orthorhombic Au3PdBa4 (Pmm2) was studied in DFT-r2SCAN, where its ΔHf equals -0.74 eV per atom.
orthorhombic ZnIr2Zr3 (Pmma) was studied in DFT-r2SCAN, where its N(EF) including spin-orbit coupling equals 0.39 per eV per atom and its atomization energy per atom with SOC equals 5.89 eV per atom.
Within r²SCAN+U, cubic Cu6GdNaO8 (Pm-3) is found to have an EFG Vzz (Na) of 0.149 ×10²¹ V/m², an asymmetry parameter of the electric field gradient at Na of 0.76, an absolute value of eQV_zz/h at the sodium nucleus of 0.376 MHz, a frequency of the uppermost Na NQR line of 0.205 MHz, an EFG Vzz (Gd) of 0.89 ×10²¹ V/m² and an asymmetry parameter of the electric field gradient at Gd of 0.48.
rhombohedral ZrHSeCl (R3m) was studied in r²SCAN+rVV10, where its CBM effective mass equals 1.20 m_0.
Within r²SCAN with spin–orbit coupling, holes in ZnSnAs2 (R3m) (remark: The undoped crystal's own electrons and holes change the coefficient by 10 μV/K or more up to 10¹⁹ per cm³ at 300 K, up to 10²⁰ at 600 K and up to 10²⁰ at 900 K, and the second set's often at heavier doping and lower temperature too. Those values, of which some even have their sign reversed, hang on the gap, and on giving electrons and holes the same relaxation time. r2SCAN usually makes a gap too narrow. HSE06 gives these bands a gap of 0.04 eV) is found to have a highest power factor normalised by the relaxation time at 300 K with a Seebeck coefficient of magnitude no less than 100 microvolts per K of 6.0 ×10¹⁰ W/(m K² s) and a highest power factor normalised by the relaxation time at 600 K with a Seebeck coefficient of magnitude no less than 100 microvolts per K of 19 ×10¹⁰ W/(m K² s).
orthorhombic Sn4Mo3ReW4 (Amm2) (under biaxial strain of -0.75% in the (100) plane) was studied in DFT-r2SCAN, where its a equals 4.520 Å, its b-axis length equals 4.465 Å, its c-axis length equals 21.83 Å, its ρ equals 12.70 g/cc, its mean nearest-neighbour distance equals 2.717 Å and its smallest first-neighbour distance of rhenium equals 2.648 Å.
tetragonal Fe3Hf2Sc (P4/mmm) was studied in DFT-r2SCAN, where its calculated Eg (with SOC) equals 0.00 eV.
LaNi4Al6 (P-6m2) was studied in DFT-r2SCAN, where its NN Ni–Al separation equals 2.40 Å and its NN La–Al separation equals 3.15 Å.
Within DFT-r2SCAN, trigonal In3AgLa2 (P3m1) is found to have an atomic volume of 27.9 Å3/atom.
Within OFR2, an indium atom occupying an arsenic lattice site in cubic Cu3AsS4 (P-43m) (substitution level 1/4) (remark: doubtful: it includes the strain energy of another functional's geometry) is found to have an energy of substitution of -1.55 eV.
Within MS2, cubic Ag3CrS4 (P-43m) is found to have a calculated E_gap of 0.00 eV.
tetragonal Zr3Ba4O10 (I4/mmm) was studied in DFT-r2SCAN, where its bulk elastic modulus equals 138 GPa.